WNbGeSi3 (P4mm, #99) by DFT-PBEsol → elastic modulus C33 437.1 GPa, elastic modulus C44 195.4 GPa, direction-averaged Drude plasma frequency 3.664 eV, basal-plane Drude plasma energy ħω_p 4.235 eV, intraband plasma frequency ωp (E ∥ c) 2.096 eV, ρ × λ (directional average) 22.71 10⁻¹⁶ Ω m²
Li4CoAl3O8 (R-3m, #166) by DFT-r2SCAN → calculated electronic band gap 2.4 eV
P3N3Br6 (R3m) by r²SCAN+D4 → crystal lattice energy 83.1 kJ mol⁻¹, non-dispersion-corrected lattice energy 27.1 kJ mol⁻¹
BaAl2Se4 (P4/nbm, #125) by HSEsol → calculated minimum direct energy gap 4.02 eV, theoretical density 4.30 g cm⁻³, energy relative to the most stable decomposition products -65 meV/atom; vs measured: BaAl2Se4 (P4/nnc): density = 4.18 g/cm³ (directly measured density)
D0a NbPt3 by PET-OMAD, quasi-harmonic to first order (on a structure that the potential relaxed and DFT didn't) → MLIP-predicted CLTE at T = 300 K, averaged over the three axes 10.6 ppm/K, mean linear thermal expansion coefficient from 300 to 1000 K predicted by a machine-learning potential 10.9 ppm/K, linear thermal expansion coefficient along the a axis at 300 K from a machine-learning potential 7.7 ppm/K, linear thermal expansion coefficient along the b axis at 300 K from a machine-learned potential 12.4 ppm/K, αc (300 K, MLIP) 11.8 ppm/K
Cs2TeS2 (Cmc2_1, #36) by DFT-HSE06 → calculated minimum direct energy gap 2.10 eV
Cd3Se2Br2 (P-4m2, #115) by r²SCAN+rVV10 → theoretical density 5.13 g cm⁻³, energy relative to the most stable decomposition products 41 meV/atom, cohesion energy 2.59 eV atom⁻¹
KCuO (Cmcm, #63) by DFT-r2SCAN → DOS effective mass of electrons mde 1.858 m0, effective electron mass mn* in the direction of lowest mass 1.019 m0, heaviest principal electron mass 1.313 m0, energy separation to the next conduction band at the CBM 1.12 eV, hole density-of-states effective mass 8.498 m0, hole effective mass in the lightest direction 0.301 m0
Lu3In5 (Cmcm, #63) by DFT-PBE → mean atomic volume 25 Å3/atom
Rb2WO3(TeO3) (R3m, #160) by DFT-r2SCAN → theoretical density 5.97 g cm⁻³, cohesion energy 4.79 eV atom⁻¹
BaSrSn6 (P-6m2, #187) by DFT-r2SCAN → theoretical density 6.27 g cm⁻³, energy relative to the most stable decomposition products 51 meV/atom, cohesion energy 3.36 eV atom⁻¹, density of states at the Fermi energy 0.37 per eV per atom
NdNi2As2 (I4/mmm, #139), NM calculation by DFT-r2SCAN → heat of formation -0.9 eV atom⁻¹
InB3P4 (I-42m, #121) by DFT-PBEsol (remark: without LO-TO splitting) → highest-frequency Γ mode without LO–TO splitting 724 cm^-1
TlGaO2 (R32, #155) by DFT-r2SCAN → average electron effective mass 0.63 m0
Hg7O6Cl2 (P-1, #2) by r²SCAN+D4 → net spin moment 0.0 Bohr magnetons per atom
LuBr3 (lutetium bromide) (R-3, #148) by DFT-PBE → heat of formation -1.9 eV atom⁻¹